Simulation summary

compound & space group & method & result \\
\hline
Au6 K4 S5 & P$\bar{6}$2c & r2SCAN+rVV10 and r2SCAN & electron Frohlich coupling 1.12; electron polaron binding 20 meV; electron polaron mass 0.38 m_e; hole Frohlich coupling 3.89; hole polaron binding 72 meV; hole polaron mass 13 m_e \\
SrAg2SnSe2S2 & C2 & r2SCAN+rVV10 and r2SCAN & electron Frohlich coupling 1.09; electron polaron binding 21 meV; electron polaron mass 0.33 m_e; hole Frohlich coupling 1.31; hole polaron binding 26 meV; hole polaron mass 0.49 m_e \\
C1 La1 O1 & C2/m & DFT (r2SCAN) & electron Frohlich coupling 4.09; electron polaron binding 249 meV; hole Frohlich coupling 4.28; hole polaron binding 263 meV; mean longitudinal polar phonon 58 meV \\
Ge3 P4 & P$\bar{4}$3m & DFT (r2SCAN) & electron Frohlich coupling 0.076; electron polaron binding 3.0 meV; electron polaron mass 0.31 m_e; hole Frohlich coupling 0.089; hole polaron binding 3.5 meV; hole polaron mass 0.35 m_e \\
P2 Pt1 Si3 & P1 & DFT (r2SCAN) & electron Frohlich coupling 0.064; electron polaron binding 2.6 meV; electron polaron mass 0.25 m_e; hole Frohlich coupling 0.071; hole polaron binding 2.9 meV; hole polaron mass 0.33 m_e \\
Ca1 O3 Sn1 & Imma & DFT (r2SCAN) & electron Frohlich coupling 2.40; electron polaron binding 123 meV; electron polaron mass 0.62 m_e; hole Frohlich coupling 5.89; mean longitudinal polar phonon 50 meV \\
Cl4 Cu1 Ga1 & P$\bar{4}$2c & DFT (r2SCAN) & electron Frohlich coupling 2.15; electron polaron binding 48 meV; electron polaron mass 0.76 m_e; hole Frohlich coupling 6.18; mean longitudinal polar phonon 22 meV \\
F1 Hg2 O3 P1 & Ibam & DFT (r2SCAN) & electron Frohlich coupling 2.40; electron polaron binding 84 meV; electron polaron mass 0.60 m_e; hole Frohlich coupling 3.01; hole polaron binding 106 meV; hole polaron mass 1.1 m_e \\
Ba1 Cu1 Er1 Se3 & Cmcm & r2SCAN+rVV10 and r2SCAN & electron Frohlich coupling 1.49; electron polaron binding 33 meV; electron polaron mass 0.73 m_e; hole Frohlich coupling 1.55; hole polaron binding 34 meV; hole polaron mass 0.75 m_e \\
Ba1 F6 Sr2 & I4/mmm & DFT (r2SCAN) & electron Frohlich coupling 4.17; electron polaron binding 203 meV; electron polaron mass 1.6 m_e; mean longitudinal polar phonon 46 meV \\
LiH2PO4 & Pna21 & DFT (r2SCAN) & electron Frohlich coupling 2.46; electron polaron binding 212 meV; electron polaron mass 0.91 m_e; hole Frohlich coupling 8.82; mean longitudinal polar phonon 84 meV \\
As1 Ge1 P1 & P2$_1$ & r2SCAN+rVV10 and r2SCAN & electron Frohlich coupling 0.051; electron polaron binding 1.6 meV; electron polaron mass 0.27 m_e; mean longitudinal polar phonon 30 meV \\